Y₆Ru₂Cu [Immm, no. 71]; r2SCAN meta-GGA; plasma frequency 1.63 eV; rms Fermi velocity 1.75 ×10⁵ m/s; resistivity times mean free path 34.6 ×10⁻¹⁶ Ω m²; lowest plasma frequency 1.34 eV; highest plasma frequency 1.79 eV; resistivity times mean free path along best axis 29.8 ×10⁻¹⁶ Ω m²
MnFeZn₂ [Cmmm, no. 65]; r2SCAN meta-GGA; plasma frequency 5.76 eV; rms Fermi velocity 5.54 ×10⁵ m/s; resistivity times mean free path 10.8 ×10⁻¹⁶ Ω m²; lowest plasma frequency 5.27 eV; highest plasma frequency 6.47 eV; resistivity times mean free path along best axis 10.1 ×10⁻¹⁶ Ω m²
Ti₂MoC₃ [Pnma, no. 62]; r2SCAN meta-GGA; plasma frequency 3.83 eV; rms Fermi velocity 4.53 ×10⁵ m/s; resistivity times mean free path 16.0 ×10⁻¹⁶ Ω m²; lowest plasma frequency 2.15 eV; highest plasma frequency 5.26 eV; resistivity times mean free path along best axis 8.84 ×10⁻¹⁶ Ω m²
LaCu₅P₃ [Cmcm, no. 63]; r2SCAN meta-GGA; plasma frequency 2.79 eV; rms Fermi velocity 4.19 ×10⁵ m/s; resistivity times mean free path 28.3 ×10⁻¹⁶ Ω m²; lowest plasma frequency 2.27 eV; highest plasma frequency 3.23 eV; resistivity times mean free path along best axis 20.5 ×10⁻¹⁶ Ω m²
Cu₁₀Ge₃ [P6₃/m, no. 176]; r2SCAN meta-GGA; plasma frequency 5.53 eV; rms Fermi velocity 8.54 ×10⁵ m/s; resistivity times mean free path 14.2 ×10⁻¹⁶ Ω m²; lowest plasma frequency 5.32 eV; highest plasma frequency 5.63 eV; resistivity times mean free path along best axis 14.0 ×10⁻¹⁶ Ω m²
Mg₂Pd₅Bi [Pbam, no. 55]; r2SCAN meta-GGA; plasma frequency 3.54 eV; rms Fermi velocity 4.44 ×10⁵ m/s; resistivity times mean free path 19.1 ×10⁻¹⁶ Ω m²; lowest plasma frequency 3.12 eV; highest plasma frequency 3.87 eV; resistivity times mean free path along best axis 16.3 ×10⁻¹⁶ Ω m²
Ti₂FePdCu₂Al₂ [P4̄m2, no. 115]; r2SCAN meta-GGA; plasma frequency 3.56 eV; rms Fermi velocity 3.32 ×10⁵ m/s; resistivity times mean free path 14.0 ×10⁻¹⁶ Ω m²; lowest plasma frequency 3.51 eV; highest plasma frequency 3.58 eV; resistivity times mean free path along best axis 13.8 ×10⁻¹⁶ Ω m²
Ti₆IrZn [Pm3̄, no. 200]; r2SCAN meta-GGA; plasma frequency 2.66 eV; rms Fermi velocity 2.35 ×10⁵ m/s; resistivity times mean free path 17.8 ×10⁻¹⁶ Ω m²; spin polarisation of current 0.0 %
BaCuAmSe3 [Cmcm]; r2SCAN+rVV10; plasma frequency 1.39 eV; rms Fermi velocity 2.07 ×10⁵ m/s; resistivity times mean free path 57.0 ×10⁻¹⁶ Ω m²; lowest plasma frequency 0.50 eV; highest plasma frequency 1.97 eV; resistivity times mean free path along best axis 29.5 ×10⁻¹⁶ Ω m²
Sc₂CoCu [Fm3̄m, no. 225]; r2SCAN meta-GGA; plasma frequency 3.33 eV; rms Fermi velocity 3.65 ×10⁵ m/s; resistivity times mean free path 17.4 ×10⁻¹⁶ Ω m²
Ca2Rh2Zn15 [R-3m]; r2SCAN meta-GGA; plasma frequency 3.78 eV; rms Fermi velocity 4.54 ×10⁵ m/s; resistivity times mean free path 17.0 ×10⁻¹⁶ Ω m²; lowest plasma frequency 3.56 eV; highest plasma frequency 4.18 eV; resistivity times mean free path along best axis 14.3 ×10⁻¹⁶ Ω m²
Ba2Mg4AuGe3 [P-4m2]; r2SCAN meta-GGA; plasma frequency 3.44 eV; rms Fermi velocity 6.91 ×10⁵ m/s; resistivity times mean free path 34.0 ×10⁻¹⁶ Ω m²; lowest plasma frequency 1.17 eV; highest plasma frequency 4.13 eV; resistivity times mean free path along best axis 24.0 ×10⁻¹⁶ Ω m²
NdRu₂B₂ [Fddd, no. 70]; r2SCAN meta-GGA; plasma frequency 2.87 eV; rms Fermi velocity 3.48 ×10⁵ m/s; resistivity times mean free path 23.4 ×10⁻¹⁶ Ω m²; lowest plasma frequency 2.08 eV; highest plasma frequency 3.29 eV; resistivity times mean free path along best axis 19.7 ×10⁻¹⁶ Ω m²
RhPdSn2 [Pmc21]; r2SCAN meta-GGA; plasma frequency 3.97 eV; rms Fermi velocity 6.09 ×10⁵ m/s; resistivity times mean free path 21.5 ×10⁻¹⁶ Ω m²; lowest plasma frequency 3.07 eV; highest plasma frequency 5.24 eV; resistivity times mean free path along best axis 13.4 ×10⁻¹⁶ Ω m²
BaAg₂SbSe₄ [I222, no. 23]; r2SCAN+rVV10; plasma frequency 0.75 eV; rms Fermi velocity 1.92 ×10⁵ m/s; resistivity times mean free path 215 ×10⁻¹⁶ Ω m²; lowest plasma frequency 0.50 eV; highest plasma frequency 0.85 eV; resistivity times mean free path along best axis 171 ×10⁻¹⁶ Ω m²
Ba₂Au₃ZnGa₄ [P4̄m2, no. 115]; r2SCAN meta-GGA; plasma frequency 4.54 eV; rms Fermi velocity 5.77 ×10⁵ m/s; resistivity times mean free path 15.4 ×10⁻¹⁶ Ω m²; lowest plasma frequency 3.58 eV; highest plasma frequency 4.95 eV; resistivity times mean free path along best axis 12.3 ×10⁻¹⁶ Ω m²
Sc₄AgAuGa₂ [R3̄m, no. 166]; r2SCAN meta-GGA; plasma frequency 3.60 eV; rms Fermi velocity 4.30 ×10⁵ m/s; resistivity times mean free path 16.9 ×10⁻¹⁶ Ω m²; lowest plasma frequency 3.59 eV; highest plasma frequency 3.60 eV; resistivity times mean free path along best axis 16.9 ×10⁻¹⁶ Ω m²
CaAgZnGe₂ [I4̄m2, no. 119]; r2SCAN meta-GGA; plasma frequency 4.76 eV; rms Fermi velocity 9.52 ×10⁵ m/s; resistivity times mean free path 21.1 ×10⁻¹⁶ Ω m²; lowest plasma frequency 4.33 eV; highest plasma frequency 4.97 eV; resistivity times mean free path along best axis 20.0 ×10⁻¹⁶ Ω m²
CaPt₅Sb₂ [Immm, no. 71]; r2SCAN meta-GGA; plasma frequency 3.66 eV; rms Fermi velocity 3.62 ×10⁵ m/s; resistivity times mean free path 15.1 ×10⁻¹⁶ Ω m²; lowest plasma frequency 3.49 eV; highest plasma frequency 3.87 eV; resistivity times mean free path along best axis 14.6 ×10⁻¹⁶ Ω m²
Ca₃Ir₂C [C2/c, no. 15]; r2SCAN meta-GGA; plasma frequency 3.49 eV; rms Fermi velocity 4.31 ×10⁵ m/s; resistivity times mean free path 19.0 ×10⁻¹⁶ Ω m²; lowest plasma frequency 1.73 eV; highest plasma frequency 5.48 eV; resistivity times mean free path along best axis 8.18 ×10⁻¹⁶ Ω m²
Cu2PtS4 [Imma]; r2SCAN meta-GGA; plasma frequency 2.17 eV; rms Fermi velocity 2.86 ×10⁵ m/s; resistivity times mean free path 31.0 ×10⁻¹⁶ Ω m²; lowest plasma frequency 1.62 eV; highest plasma frequency 2.59 eV; resistivity times mean free path along best axis 23.0 ×10⁻¹⁶ Ω m²
SrCuAs2 [I4/mmm]; r2SCAN meta-GGA; plasma frequency 4.74 eV; rms Fermi velocity 5.79 ×10⁵ m/s; resistivity times mean free path 15.6 ×10⁻¹⁶ Ω m²; lowest plasma frequency 1.09 eV; highest plasma frequency 5.75 eV; resistivity times mean free path along best axis 10.9 ×10⁻¹⁶ Ω m²
Nb3V2W2 [C2/m]; r2SCAN meta-GGA; plasma frequency 6.12 eV; rms Fermi velocity 4.62 ×10⁵ m/s; resistivity times mean free path 6.54 ×10⁻¹⁶ Ω m²; lowest plasma frequency 4.88 eV; highest plasma frequency 7.22 eV; resistivity times mean free path along best axis 4.65 ×10⁻¹⁶ Ω m²
CaNiCu₂ [R3̄m, no. 166]; r2SCAN meta-GGA; plasma frequency 5.36 eV; rms Fermi velocity 6.32 ×10⁵ m/s; resistivity times mean free path 11.2 ×10⁻¹⁶ Ω m²; lowest plasma frequency 3.65 eV; highest plasma frequency 6.03 eV; resistivity times mean free path along best axis 9.02 ×10⁻¹⁶ Ω m²
Y₆CuAl₅ [Cmmm, no. 65]; r2SCAN meta-GGA; plasma frequency 2.92 eV; rms Fermi velocity 4.19 ×10⁵ m/s; resistivity times mean free path 25.6 ×10⁻¹⁶ Ω m²; lowest plasma frequency 2.77 eV; highest plasma frequency 3.00 eV; resistivity times mean free path along best axis 23.6 ×10⁻¹⁶ Ω m²
Y3Mg3Au2Zn [P-62m]; r2SCAN meta-GGA; plasma frequency 3.67 eV; rms Fermi velocity 4.16 ×10⁵ m/s; resistivity times mean free path 17.0 ×10⁻¹⁶ Ω m²; lowest plasma frequency 2.72 eV; highest plasma frequency 5.06 eV; resistivity times mean free path along best axis 9.43 ×10⁻¹⁶ Ω m²
ZrTaMo [Imma]; r2SCAN meta-GGA; plasma frequency 4.32 eV; rms Fermi velocity 3.65 ×10⁵ m/s; resistivity times mean free path 10.8 ×10⁻¹⁶ Ω m²; lowest plasma frequency 3.80 eV; highest plasma frequency 5.11 eV; resistivity times mean free path along best axis 8.34 ×10⁻¹⁶ Ω m²
Y₂Ni₄GeSb₃ [P4̄m2, no. 115]; r2SCAN meta-GGA; plasma frequency 3.93 eV; rms Fermi velocity 4.70 ×10⁵ m/s; resistivity times mean free path 16.2 ×10⁻¹⁶ Ω m²; lowest plasma frequency 3.00 eV; highest plasma frequency 4.32 eV; resistivity times mean free path along best axis 13.6 ×10⁻¹⁶ Ω m²
LiSn₂Br₆ [Pnnm, no. 58]; r2SCAN+rVV10; plasma frequency 1.65 eV; rms Fermi velocity 3.23 ×10⁵ m/s; resistivity times mean free path 60.6 ×10⁻¹⁶ Ω m²; lowest plasma frequency 0.57 eV; highest plasma frequency 2.05 eV; resistivity times mean free path along best axis 39.4 ×10⁻¹⁶ Ω m²
V3Mn2Fe [P4/mmm]; r2SCAN meta-GGA; plasma frequency 4.47 eV; rms Fermi velocity 4.38 ×10⁵ m/s; resistivity times mean free path 12.7 ×10⁻¹⁶ Ω m²; lowest plasma frequency 4.43 eV; highest plasma frequency 4.56 eV; resistivity times mean free path along best axis 12.5 ×10⁻¹⁶ Ω m²
ordered Sr₀.₅Ca₀.₅Ni₅ [Pmmm, no. 47]; r2SCAN meta-GGA; plasma frequency 4.05 eV; rms Fermi velocity 3.13 ×10⁵ m/s; resistivity times mean free path 11.5 ×10⁻¹⁶ Ω m²; lowest plasma frequency 3.81 eV; highest plasma frequency 4.44 eV; resistivity times mean free path along best axis 9.01 ×10⁻¹⁶ Ω m²
KRu₂O₈ [C2/m, no. 12]; r2SCAN meta-GGA; plasma frequency 0.78 eV; rms Fermi velocity 0.82 ×10⁵ m/s; resistivity times mean free path 69.5 ×10⁻¹⁶ Ω m²; lowest plasma frequency 0.63 eV; highest plasma frequency 0.89 eV; resistivity times mean free path along best axis 59.1 ×10⁻¹⁶ Ω m²